First-principles data

## NbV2Mn6 (I4/mmm, #139)
r2SCAN results
shear modulus: 66 GPa
Young's modulus: 163 GPa

## Cd2Sn2As3P (C2, #5)
G0W0@r2SCAN (with r2SCAN's spin-orbit coupling added) results
calculated least direct gap by G0W0 with spin-orbit coupling: 0.34 eV
calculated excess of the least direct gap over the band gap by G0W0 with spin-orbit coupling: 0.00 eV

## AlB2-type CrB2, strained +0.75% in shear between [1-100] and [11-20]
HISS results
lowest optical phonon at the zone centre (negative if imaginary): 446.8 cm⁻¹

## LiN2HO6 (C2/c, #15)
r2SCAN results
mean electron mass: 6.50 m_e

## La3HfAs4 (Cmmm, #65)
r2SCAN+rVV10 results
colour CIELAB (L*): 67
colour CIELAB (a*): -1
colour CIELAB (b*): 0.00
colour CIELAB (C*): 1

## Sc6IrAl3 (P21/m)
r2SCAN results
volume: 19.8 Å³/atom

## Au2Zn7 (P-3m1, #164)
r2SCAN results
states at the Fermi level: 0.20 per eV per atom

## Zn2Si2SbAs3 (C2, #5), Sb vacancy, at the defect's most favorable μ limit
r2SCAN with HSE06 band edges results
remark: further charges may be stable
formation energy with Fermi level in mid gap: 2.01 eV

## Sc4IrAu2Zn (R-3m, #166)
r2SCAN results
shear modulus: 42.0 GPa
Young's modulus: 112 GPa
Poisson ratio: 0.34
density: 9.33 g/cm³
hydrostatic bulk modulus: 115 GPa
universal anisotropy index: 0.54

## Sc2NbC2 (R-3m)
r2SCAN results
net moment: 0.00 μB/atom

## Y2Co3Si5 (C2/c, #15), (010) surface, Si-terminated, with Si and Y2Co2 beneath
r2SCAN results
tensile surface stress averaged over directions: 1.2 N/m

## GdYAg2Se4 (Cmm2, #35)
HSE06 results
calculated band gap: 1.83 eV

## La3PdAl3Si2 (P-62m, #189)
HSE06 results
density of states within about 0.2 eV of the Fermi level: 0.410 states/eV per atom

## Ca2Ir4GeP3 (P-4m2)
r2SCAN results
states at the Fermi level: 0.29 per eV per atom

## BaTiTeO6 (P-31c, #163)
HSE06 results
calculated band gap: 4.27 eV

## SrSn(PO4)2 (C2/c, #15), Li substituting for Sr
r2SCAN with HSE06 band edges results
remark: further charges may be stable
emission width at 300 K (electron capture at charge 0): 0.86 eV

## inverse spinel MgIn2S4 (Imma, #74)
revPBE results
lattice constant a: 7.777 Å
lattice constant b: 7.711 Å
lattice constant c: 10.901 Å

## ZrTeFI (R3m, #160), at the lattice parameters of ZrTeHI
HSE06+D3(BJ) results
mean electron mass: 0.41 m_e

## Ru(0001) on top of rhombohedral trifluoride-structured AlF3(11−20)
r2SCAN+rVV10 results
remark: this method failed a lab check: a work of adhesion's change between two substrates
work of separation: 0.440 J/m²
work of adhesion (at most twice the metal's surface energy): 0.439 J/m²
contact angle: 150 degrees

## Hf4FeSi (P4/mcc, #124)
r2SCAN results
field gradient Vzz (Si): 4.38 ×10²¹ V/m²
field gradient's asymmetry (Si): 0.00

## VFe4AlSi2 (R-3m, #166), positive charge carriers (holes)
r2SCAN + SOC results
remark: The undoped crystal's own electrons and holes change the coefficient by 10 μV/K or more up to 10¹⁸ per cm³ at 600 K and up to 10¹⁹ at 900 K, and the second set's often at heavier doping and lower temperature too. Those values hang on the gap, and on giving electrons and holes the same relaxation time
highest power factor over relaxation time (300 K): 10 ×10¹⁰ W/(m K² s)
highest power factor over relaxation time (600 K): 29 ×10¹⁰ W/(m K² s)
highest power factor over relaxation time (900 K): 55 ×10¹⁰ W/(m K² s)

## Zn3CoFe8O16 (P-4m2, #115)
r2SCAN+U results
rms displacement at 298 K (Zn, c): 0.073 Å
rms displacement at 298 K (Zn, perpendicular to c): 0.073 Å
rms displacement at 298 K (Co, c): 0.070 Å
rms displacement at 298 K (Co, perpendicular to c): 0.069 Å
rms displacement at 298 K (Fe, c): 0.068 Å
rms displacement at 298 K (Fe, perpendicular to c): 0.067 Å

## ThPt15In2Sn2 (P4/mmm, #123)
r2SCAN results
bulk modulus: 211 GPa

## RbKRuO4 (P2_1/m, #11)
HSE06 results
sizes of the largest moments within atomic spheres (Ru): 0.83 μB
sizes of the largest moments within atomic spheres (O): 0.18 μB

## CrO(PO4) (Cc, #9)
r2SCAN+U results
electron mass (at 5° from c): 34 m_e
electron mass (along b): 48 m_e

## Ti2Se3 (R-3c)
r2SCAN results
site moments (Ti): 0.87 μB
site moments (Se): -0.08 μB

## NaLi3Sr2S4 (Cm, #8)
HSE06+BSE results
binding energy of the lowest direct exciton: 0.683 eV
refractive index at 589 nm with excitons: 2.223

## ZnO (P6_3mc, #186), for T = 300 K
r2SCAN results
lattice thermal conductivity (a): 36 W/(m K)
lattice thermal conductivity (b): 36 W/(m K)
lattice thermal conductivity (c): 32 W/(m K)
experimental value: ZnO (wurtzite, P63mc): thermal conductivity 60 W/(m K) (in the basal plane), thermal conductivity 69 W/(m K) (along c)

## La2RuAu (P2/m, #10)
r2SCAN results
volume: 24.9 Å³/atom

## Tl3Mg2NiF9 (P-3m1)
r2SCAN+U results
Curie Weiss temperature: -2.1 K

## NiFeV4O12 (C2)
r2SCAN+U results
elastic constant (C11): 116 GPa
elastic constant (C12): 50.9 GPa
elastic constant (C13): 48.0 GPa
elastic constant (C22): 93.2 GPa
elastic constant (C23): 40.6 GPa
elastic constant (C33): 119 GPa

## Ti3Fe2Ga3 (P-62m, #189)
r2SCAN results
calculated band gap: 0.00 eV